amorphous Fe62Co28Zr10 | r²SCAN (remark: a learned potential made the glass; some cells are partly ordered) | specific heat capacity in the harmonic approximation at 500 K 0.403 J/g·K | specific heat capacity in the harmonic approximation at 600 K 0.406 J/g·K
a-Si0.25Se0.75 | r2SCAN+rVV10 (remark: a learned potential made the glass) | specific heat capacity in the harmonic approximation at 500 K 0.362 J/g·K | specific heat capacity in the harmonic approximation at 600 K 0.366 J/g·K
amorphous Al19Co56Ga14Zr11 alloy | r²SCAN (remark: a learned potential made the glass) | specific heat capacity in the harmonic approximation at 500 K 0.417 J/g·K | specific heat capacity in the harmonic approximation at 600 K 0.421 J/g·K
amorphous Hf78Zr22 oxide | r2SCAN+rVV10 (remark: a learned potential made the glass) | specific heat capacity in the harmonic approximation at 100 K 0.122 J/g·K | specific heat capacity in the harmonic approximation at 150 K 0.184 J/g·K | specific heat capacity in the harmonic approximation at 200 K 0.233 J/g·K | specific heat capacity in the harmonic approximation at 250 K 0.270 J/g·K | specific heat capacity in the harmonic approximation at 300 K 0.296 J/g·K | specific heat capacity in the harmonic approximation at 400 K 0.330 J/g·K
amorphous Zr53Ta35Y12 oxide | r2SCAN+rVV10 (remark: a learned potential made the glass) | specific heat capacity in the harmonic approximation at 500 K 0.443 J/g·K | specific heat capacity in the harmonic approximation at 600 K 0.458 J/g·K
a-Al0.55Si0.3La0.15OxNy (N/(N+O) = 0.26) | r2SCAN+rVV10 (remark: a learned potential made the glass) | specific heat capacity in the harmonic approximation at 100 K 0.201 J/g·K | specific heat capacity in the harmonic approximation at 150 K 0.324 J/g·K | specific heat capacity in the harmonic approximation at 200 K 0.431 J/g·K | specific heat capacity in the harmonic approximation at 250 K 0.520 J/g·K | specific heat capacity in the harmonic approximation at 300 K 0.592 J/g·K | specific heat capacity in the harmonic approximation at 400 K 0.694 J/g·K
amorphous Cu35Zr65 alloy | r²SCAN (remark: a learned potential made the glass) | specific heat capacity in the harmonic approximation at 100 K 0.219 J/g·K | specific heat capacity in the harmonic approximation at 150 K 0.261 J/g·K | specific heat capacity in the harmonic approximation at 200 K 0.279 J/g·K | specific heat capacity in the harmonic approximation at 250 K 0.288 J/g·K | specific heat capacity in the harmonic approximation at 300 K 0.293 J/g·K | specific heat capacity in the harmonic approximation at 400 K 0.298 J/g·K
a-Al0.85Sc0.15OxNy (N/(N+O) = 0.13) | r2SCAN+rVV10 (remark: a learned potential made the glass) | specific heat capacity in the harmonic approximation at 100 K 0.219 J/g·K | specific heat capacity in the harmonic approximation at 150 K 0.389 J/g·K | specific heat capacity in the harmonic approximation at 200 K 0.540 J/g·K | specific heat capacity in the harmonic approximation at 250 K 0.663 J/g·K | specific heat capacity in the harmonic approximation at 300 K 0.760 J/g·K | specific heat capacity in the harmonic approximation at 400 K 0.892 J/g·K
a-ZrO2-La2O3-SiO2-TiO2 (29.9 mol% SiO2, 14.9 mol% La2O3 and 13.8 mol% TiO2, balance ZrO2) | r2SCAN+rVV10 (remark: a learned potential made the glass) | specific heat capacity in the harmonic approximation at 100 K 0.191 J/g·K | specific heat capacity in the harmonic approximation at 150 K 0.289 J/g·K | specific heat capacity in the harmonic approximation at 200 K 0.364 J/g·K | specific heat capacity in the harmonic approximation at 250 K 0.421 J/g·K | specific heat capacity in the harmonic approximation at 300 K 0.464 J/g·K | specific heat capacity in the harmonic approximation at 400 K 0.522 J/g·K
a-Al2O3-La2O3-Nb2O5 (27 mol% La2O3 and 12 mol% Nb2O5, balance Al2O3) | r2SCAN+rVV10 (remark: a learned potential made the glass) | specific heat capacity in the harmonic approximation at 100 K 0.193 J/g·K | specific heat capacity in the harmonic approximation at 150 K 0.300 J/g·K | specific heat capacity in the harmonic approximation at 200 K 0.387 J/g·K | specific heat capacity in the harmonic approximation at 250 K 0.455 J/g·K | specific heat capacity in the harmonic approximation at 300 K 0.508 J/g·K | specific heat capacity in the harmonic approximation at 400 K 0.578 J/g·K
amorphous In60Sn24Si16 oxide | r2SCAN+rVV10 (remark: a learned potential made the glass) | specific heat capacity in the harmonic approximation at 500 K 0.461 J/g·K | specific heat capacity in the harmonic approximation at 600 K 0.477 J/g·K
a-Si0.5Ca0.27B0.14Y0.09OxNy (N/(N+O) = 0.39) | r2SCAN+rVV10 (remark: a learned potential made the glass) | specific heat capacity in the harmonic approximation at 500 K 0.864 J/g·K | specific heat capacity in the harmonic approximation at 600 K 0.914 J/g·K
a-Ge0.5Te0.5 | r2SCAN+rVV10 (remark: a learned potential made the glass) | specific heat capacity in the harmonic approximation at 100 K 0.195 J/g·K | specific heat capacity in the harmonic approximation at 150 K 0.221 J/g·K | specific heat capacity in the harmonic approximation at 200 K 0.232 J/g·K | specific heat capacity in the harmonic approximation at 250 K 0.238 J/g·K | specific heat capacity in the harmonic approximation at 300 K 0.241 J/g·K | specific heat capacity in the harmonic approximation at 400 K 0.245 J/g·K
amorphous In69Zn31 oxide | r2SCAN+rVV10 (remark: a learned potential made the glass) | specific heat capacity in the harmonic approximation at 100 K 0.180 J/g·K | specific heat capacity in the harmonic approximation at 150 K 0.259 J/g·K | specific heat capacity in the harmonic approximation at 200 K 0.318 J/g·K | specific heat capacity in the harmonic approximation at 250 K 0.360 J/g·K | specific heat capacity in the harmonic approximation at 300 K 0.389 J/g·K | specific heat capacity in the harmonic approximation at 400 K 0.424 J/g·K
a-TiO2-Ga2O3-SiO2 (20 mol% SiO2 and 17.6 mol% Ga2O3, balance TiO2) | r2SCAN+rVV10 (remark: a learned potential made the glass) | specific heat capacity in the harmonic approximation at 100 K 0.233 J/g·K | specific heat capacity in the harmonic approximation at 150 K 0.366 J/g·K | specific heat capacity in the harmonic approximation at 200 K 0.472 J/g·K | specific heat capacity in the harmonic approximation at 250 K 0.555 J/g·K | specific heat capacity in the harmonic approximation at 300 K 0.619 J/g·K | specific heat capacity in the harmonic approximation at 400 K 0.705 J/g·K
amorphous Sn78In17Si5 oxide | r2SCAN+rVV10 (remark: a learned potential made the glass) | specific heat capacity in the harmonic approximation at 100 K 0.157 J/g·K | specific heat capacity in the harmonic approximation at 150 K 0.235 J/g·K | specific heat capacity in the harmonic approximation at 200 K 0.297 J/g·K | specific heat capacity in the harmonic approximation at 250 K 0.343 J/g·K | specific heat capacity in the harmonic approximation at 300 K 0.377 J/g·K | specific heat capacity in the harmonic approximation at 400 K 0.422 J/g·K
amorphous B15Fe51Ni34 alloy | r²SCAN (remark: a learned potential made the glass) | specific heat capacity in the harmonic approximation at 500 K 0.473 J/g·K | specific heat capacity in the harmonic approximation at 600 K 0.480 J/g·K
amorphous Si82Al18 oxynitride with 23% N | r2SCAN+rVV10 (remark: a learned potential made the glass) | specific heat capacity in the harmonic approximation at 500 K 0.974 J/g·K | specific heat capacity in the harmonic approximation at 600 K 1.04 J/g·K
amorphous In48Zn26Zr26 oxide | r2SCAN+rVV10 (remark: a learned potential made the glass) | specific heat capacity in the harmonic approximation at 500 K 0.474 J/g·K | specific heat capacity in the harmonic approximation at 600 K 0.487 J/g·K
a-As6Se49Si45 | r2SCAN+rVV10 (remark: a learned potential made the glass) | specific heat capacity in the harmonic approximation at 100 K 0.230 J/g·K | specific heat capacity in the harmonic approximation at 150 K 0.298 J/g·K | specific heat capacity in the harmonic approximation at 200 K 0.343 J/g·K | specific heat capacity in the harmonic approximation at 250 K 0.372 J/g·K | specific heat capacity in the harmonic approximation at 300 K 0.391 J/g·K | specific heat capacity in the harmonic approximation at 400 K 0.413 J/g·K
amorphous Si63La37 oxide | r2SCAN+rVV10 (remark: a learned potential made the glass) | specific heat capacity in the harmonic approximation at 500 K 0.594 J/g·K | specific heat capacity in the harmonic approximation at 600 K 0.624 J/g·K
amorphous Nb37W36La20Si7 oxide | r2SCAN+rVV10 (remark: a learned potential made the glass) | specific heat capacity in the harmonic approximation at 100 K 0.172 J/g·K | specific heat capacity in the harmonic approximation at 150 K 0.243 J/g·K | specific heat capacity in the harmonic approximation at 200 K 0.297 J/g·K | specific heat capacity in the harmonic approximation at 250 K 0.339 J/g·K | specific heat capacity in the harmonic approximation at 300 K 0.370 J/g·K | specific heat capacity in the harmonic approximation at 400 K 0.414 J/g·K
a-In2O3-SnO2-SiO2 (36.1 mol% SnO2 and 25 mol% SiO2, balance In2O3) | r2SCAN+rVV10 (remark: a learned potential made the glass) | specific heat capacity in the harmonic approximation at 100 K 0.170 J/g·K | specific heat capacity in the harmonic approximation at 150 K 0.249 J/g·K | specific heat capacity in the harmonic approximation at 200 K 0.311 J/g·K | specific heat capacity in the harmonic approximation at 250 K 0.358 J/g·K | specific heat capacity in the harmonic approximation at 300 K 0.393 J/g·K | specific heat capacity in the harmonic approximation at 400 K 0.440 J/g·K
amorphous Fe73Hf15Si12 alloy | r²SCAN (remark: a learned potential made the glass; some cells are partly ordered) | specific heat capacity in the harmonic approximation at 100 K 0.194 J/g·K | specific heat capacity in the harmonic approximation at 150 K 0.259 J/g·K | specific heat capacity in the harmonic approximation at 200 K 0.293 J/g·K | specific heat capacity in the harmonic approximation at 250 K 0.311 J/g·K | specific heat capacity in the harmonic approximation at 300 K 0.323 J/g·K | specific heat capacity in the harmonic approximation at 400 K 0.335 J/g·K